## Ge4SeSTe2, ultrathin sheet
DFT (LDA) results
remark: doubtful: it includes the strain energy of another functional's geometry
energy of mixing from Ge2SeTe and Ge2STe as such sheets: -0.859 meV/atom